Task: estimate the HSE result for tetragonal LaAg2GeSi (I4mm, #107) (ε_biax = +1.2% in the (001) plane).
Answer: V/N 20.6 Å³ per atom

Task: estimate the r²SCAN result for monoclinic MgZn2O3 (Cc, #9).
Answer: V/N 11.8 Å³ per atom